Computed values

| Compound | Space group | System | Functional | Remark | Surface energy γ [J/m2] |
|---|---|---|---|---|---|
| Pd3Al4Ge | R3m | (10-11)-oriented surface | r²SCAN | - | 1.30 |
| CsMgI3 | P63/mmc | (21-31)-oriented surface | r2SCAN+rVV10 | - | 0.22 |
| MgIr4 | I4/m | (110)-oriented surface, slab thickness = 17.2 Å | LDA | doubtful: it includes the strain energy of another functional's geometry | 3.99 |
| BaCuV2O7 | Pnma | (100)-oriented surface, Ba-terminated, with 2 O beneath | r²SCAN | - | 0.48 |